Calculated properties

Crystal  Space group  Theory  Result
Bi16O40CS7  P1  HSE06  cell volume V 933.8 Å³; number of formula units Z 1
BiHgCaF  P4/nmm  r²SCAN  unit-cell volume (8 atoms) 185.3 Å³; volume per atom 23.17 Å³
AlBN2  Cm  PBE  volume of the conventional unit cell (16 atoms) 141.4 Å³; volume per atom 8.840 Å³
HfTi5N6  P-3m1  GFN1-xTB (tight binding)  unit-cell volume (Z = 1) 111.7 Å³
PbSnSi6C4Ge4  Amm2  r²SCAN  cell volume V (Z = 2) 536.8 Å³
NiHfSi  Pnma  r²SCAN  volume of the conventional unit cell 173.0 Å³; number of atoms in the cell 12
Ca2TiSiO6  Fm-3m  r2SCANh  cell volume V (40 atoms) 404.0 Å³
Zr4CN3  C2/m  MACE-MPA-0 (machine-learned potential)  unit cell volume (16 atoms) 199.5 Å³
GdNi4In  F-43m  PET-OMat-S (machine-learned potential)  volume of the unit cell 352.8 Å³; number of formula units Z 4; volume per atom 14.70 Å³
BaSrZr2O6  P4/mmm  PBEsol  volume of the unit cell 143.8 Å³; number of formula units Z 1; volume per atom 14.38 Å³
CaCu5-type Ni5Y  -  MACE-MPA-0 (machine-learned potential)  volume of the unit cell 82.04 Å³; number of formula units Z 1
Ba2B6O13H4  P21  AM05  cell volume V 498.5 Å³; number of atoms in the cell 50